Computed values

At the vdW-DF-C09 level, Ag₂CuGa₂ (#107) (remark: doubtful: it includes the strain energy of another functional's geometry) shows a formation energy of 0.00 eV/atom.

At the r2SCAN meta-GGA level, FeO₇SbY₂ (#74) shows a formation energy of -2.71 eV/atom.

According to optB88-vdW, Fe₂In₃ (#164) (remark: doubtful: it includes the strain energy of another functional's geometry) has a formation energy of 0.17 eV/atom.

According to r2SCAN meta-GGA, Cu₅RhZn₆ (#65) has a formation energy of -0.17 eV/atom.

At the r2SCAN meta-GGA level, CuNbPd₂ (#139) shows a formation energy of -0.29 eV/atom.

At the r2SCAN meta-GGA level, ordered Al₀.₅Ga₀.₅NbO₄ (#8) shows a formation energy of -2.88 eV/atom.

At the r2SCAN meta-GGA level, Pd3Pb2As (Cmc21) shows a formation energy of -0.36 eV/atom.

According to r2SCAN+rVV10, CsCuTe₃Th (#63) has a formation energy of -1.19 eV/atom.

At the r2SCAN+U level, CoAs2O6 (P-31m) shows a formation energy of -1.44 eV/atom.

At the r2SCAN+U level, Cs4PuBr6 (Cmce) shows a formation energy of -2.01 eV/atom.

At the DFT (PBEsol) level, SrCaTe2 (R-3m) shows a formation energy of -1.69 eV/atom.

According to r2SCAN+rVV10, C₂H₆Zn (#14) has a formation energy of -0.06 eV/atom.